First-principles data

## Ba₂Zn₂P₃ (C2/m, no. 12)
r2SCAN+rVV10 results
rms vibrational amplitude of P in the a direction at 298 K: 0.089 angstrom
u_rms(P) along b at 298 K: 0.096 angstrom
root mean square atomic displacement (P, ∥ c, 298 K): 0.091 angstrom